Computed values

compound; symmetry; case; functional; remark; result
Nb2FePdSn2; I-42d; -; r²SCAN; -; "dimensionless Fröhlich coupling strength for electrons 0.341; electron polaron binding energy Ep 11 meV; polaronic electron mass 1.1 m₀"
CoLa₄Sn₂; I4/mmm; -; r²SCAN; -; "nearest-neighbour La–Co distance 2.51 Å; nearest-neighbour La–Sn distance 3.28 Å"
CMo₂V; P6₃/mmc; -; HSE06; -; "electronic DOS in a window of about ±0.2 eV centered on the Fermi energy 0.447 states/eV per atom; DOS spin polarization near EF 7.14 %; largest local magnetic moment (spin contribution) 1.722 μ_B"
Ca2VO4Cl; Pbcm; Mo on V's site; r2SCAN with HSE06 band edges; -; "ZPL for capture of a valence-band hole (initial charge state 0) 3.58 eV; lattice reorganization energy λ (h⁺ capture, initial q = 0) 1.29 eV; avg. phonon energy (h⁺ capture at q = 0) 61 meV; lower-bound estimate of the Huang–Rhys parameter S for hole trapping in charge state 0 21.2; classical activation energy for non-radiative capture of a hole by the defect with charge 0 1.02 eV; vertical emission energy for radiative hole capture by the 0 state 2.29 eV"
BaZn2F6; C2/m; -; r²SCAN; -; "mean Bader charge on barium atoms 1.75 e; mean Bader charge on zinc atoms 1.51 e; mean Bader charge on fluorine atoms -0.80 e"
C₂Cr₃Hf₂Ti; P3m1; -; LDA; doubtful: the smearing may have much effect on the result; "electronic DOS in a window of about ±0.2 eV centered on the Fermi energy 1.313 states/eV per atom; largest local magnetic moment (spin contribution) 0.000 μ_B"
Br₆CsLi₂Tl; P1; -; r2SCAN+rVV10 shifted to the HSE06 gap; -; "RI at 589 nm (vibration direction 26° from b) 2.03; RI at 589 nm (46° from the c axis) 2.10; RI at 589 nm (44° from the c axis) 2.12"
SnTa₆Ti; Amm2; -; r²SCAN; -; calculated fundamental gap including spin–orbit effects 0.00 eV
BrCl₃CsNbO; P1; -; r2SCAN-L; doubtful; harmonic average of the effective mass of holes over crystal directions 2.807 m₀
(1 1 0)-oriented GdLa₁₅O₂₄ surface; C2; terminated by LaO₂ over O, from the bulk band edges; HSE06; -; E_vac − E_VBM 5.01 eV
Cl₆Np; R-3; -; r2SCAN+rVV10; -; "E_hull 0.0 meV/atom; E_coh 3.46 eV per atom; mass density 3.77 g/cm3; formation enthalpy with spin-orbit coupling -1.667 eV per atom"
Fm-3m Al(100) on P4/nmm BaHfN2(001), fit 2; -; -; r2SCAN+rVV10; this method failed a lab check: work of separation; work of separation 0.613 J m-2
Ba₄Fe₅O₁₅Sr; P4/mmm; -; r2SCAN+U; -; "worst-axis ρ0λ 56.9 ×10⁻¹⁶ Ω m²; current spin polarisation P 100 %"
O₉W₂Y₂; P-1; same cell size and shape as La₂W₂O₉; HSE06; -; calculated Eg (direct) 4.462 eV
BMo₃; Cmcm; -; r²SCAN; -; "mass density 9.43 g/cm3; energy relative to competing phases 79 meV/atom; E_coh 5.95 eV per atom; DOS(EF) 0.63 per eV per atom"
Ba₄Ge₂LiN₅O; P-1; -; r²SCAN; -; atomic volume 18.3 Å^3/atom
SeTeZn₂; P3m1; neutral Zn monovacancy (V_Zn), Zn-rich growth, 1b site at fractional coordinates 1/3, 2/3, 0.47; r2SCAN+rVV10; -; "formation energy without structural relaxation 2.66 eV; change in total magnetization 0.0 μ_B"
Ag₄Mg₃; I4/mmm; -; r²SCAN; -; Ag 4d partial density of states at the Fermi level per eV per Ag atom 0.027
double perovskite Ba₂MoNiO₆; -; at T = 300 K; r2SCAN+U; -; "median free path ℓ of the phonons that carry heat 32 nm; median phonon group velocity (heat-carrying modes) 3.0 km s⁻¹; median relaxation time τ of the heat carriers 10 ps"
Zn3Se2Te; I-4m2; -; PBE0-1/3; -; "calculated Eg (direct) 3.201 eV; median of the optical transition energies 7.220 eV"
BaPtAuSn2; P4/nmm; -; r²SCAN; -; calculated fundamental gap including spin–orbit effects 0.00 eV
AgBiP2O7; P21/c; -; r²SCAN; -; "mean Ag Bader volume 18.5 Å³; mean Bi Bader volume 17.8 Å³; mean P Bader volume 2.8 Å³; mean O Bader volume 15.0 Å³"
BiAl7Ge8O28; P1; -; an optimally tuned hybrid (PBE-based, with a spin-orbit correction); -; calculated difference between the minimum direct gap and the fundamental gap with the optimally tuned hybrid functional 0.06 eV
BaHOI; P63mc; at 1.5 GPa; r²SCAN; -; "lowest ω_opt(Γ) (< 0 if imaginary) 19.70 cm-1; average high-frequency dielectric constant 3.283; n∞ (orientational average) 1.812; linear birefringence (e-ray index minus o-ray index) 0.025"